{"formula": "LaPtZn₂Ga", "sg": "Imm2", "xc": "r2SCAN meta-GGA", "Vzz at the La nucleus [×10²¹ V/m²]": 10.8, "La-site field-gradient asymmetry parameter": 0.22, "absolute value of eQV_zz/h at the lanthanum nucleus [MHz]": 54.0, "frequency of the uppermost La NQR line [MHz]": 11.5, "Vzz at the Ga nucleus [×10²¹ V/m²]": 4.10, "Ga-site field-gradient asymmetry parameter": 0.73}
{"formula": "W₃Al", "sg": "Cmcm", "xc": "r2SCAN meta-GGA", "W 5d projected DOS at the Fermi level (states/eV per W atom)": 0.28, "Al 3p projected DOS at the Fermi level (states/eV per Al atom)": 0.049}
{"formula": "HfO₂", "sg": "Pca2₁", "case": "lanthanum-scandium pair (La_Hf–Sc_Hf)", "xc": "r2SCAN meta-GGA", "pair binding energy (energy released on pairing) for La_Hf (q = -1) + Sc_Hf (q = -1) ⇌ (La_Hf–Sc_Hf) (q = -2) [eV]": -0.11}
{"formula": "LaAg₃Al₂", "sg": "P6/mmm", "xc": "r2SCAN meta-GGA", "bulk modulus [GPa]": 88}
{"formula": "La₂Tc₃O₉", "sg": "P3̄c1", "xc": "r2SCANh", "largest site-resolved magnetic moment [μ_B]": 1.63, "saturation magnetisation μ_0M_s [T]": 0.00, "min(E_non-FM) − EFM [meV per magnetic atom]": -282}
{"formula": "MgHf₂Zn₆", "sg": "P6/mmm", "xc": "r2SCAN meta-GGA", "g(EF) [per eV per atom]": 0.34}
{"formula": "BaLaSb", "sg": "I4/mmm", "case": "Bi substituting for Sb, 1 in 10", "xc": "DFT (PBEsol)", "mean density of states in a window of roughly ±0.4 eV centred on EF [states/eV per atom]": 1.133}
{"formula": "Ni7Si8", "sg": "P2/m", "xc": "r2SCAN meta-GGA", "Ni 3d projected DOS at the Fermi level (states/eV per Ni atom)": 0.32, "Si 3p projected DOS at the Fermi level (states/eV per Si atom)": 0.22}
{"formula": "glassy In₂₈.₇Al₅.₁Sn₃.₁Ga₂.₄O₆₀.₆", "xc": "r2SCAN+rVV10", "remark": "a learned potential made the glass", "mass density ρm [g cm⁻³]": 6.392, "Young's modulus of elasticity [GPa]": 116.745, "cation coordination number (mean)": 5.434, "average nearest-neighbor bond length [angstrom]": 2.099, "formation energy [eV per atom]": -1.979}
{"formula": "Mg16IrAl12", "sg": "Cm", "xc": "r2SCAN meta-GGA", "resistivity–mean free path product along the worst axis [×10⁻¹⁶ Ω m²]": 25.4}
{"formula": "AcCrPuO₆", "sg": "P3̄1c", "xc": "r2SCAN+U", "Vzz at the Cr nucleus [×10²¹ V/m²]": -0.85, "Cr-site field-gradient asymmetry parameter": 0.00, "absolute value of eQV_zz/h at the chromium nucleus [MHz]": 3.07, "frequency of the uppermost Cr NQR line [MHz]": 1.54, "Vzz at the Ac nucleus [×10²¹ V/m²]": -27.9, "Ac-site field-gradient asymmetry parameter": 0.00}
{"formula": "Br", "sg": "Immm", "xc": "RPA@r2SCAN", "remark": "doubtful: it includes the strain energy of another functional's geometry", "energy per atom referenced to the Cmce structure [meV per atom]": 231.1}
{"formula": "Ge(SeO₃)₂", "sg": "P2₁/c", "xc": "r2SCAN meta-GGA", "remark": "without LO-TO splitting", "highest optical phonon frequency at Γ [cm-1]": 856}
{"formula": "Nb2SiC", "sg": "P63/mmc", "xc": "PET-OMAD-S (machine-learned potential)", "E_f [eV per atom]": -0.6}
{"formula": "Fr₂NbBr₄Cl₂", "sg": "I4/mmm", "xc": "r2SCAN+rVV10", "first-neighbor distance r(Nb–Cl) [angstrom]": 2.39, "first-neighbor distance r(Nb–Br) [angstrom]": 2.61, "first-neighbor distance r(Fr–Br) [angstrom]": 3.76}
{"formula": "Ca₂Pd₅Bi₃", "sg": "Cmc2₁", "xc": "r2SCAN meta-GGA", "g(EF) [per eV per atom]": 0.37}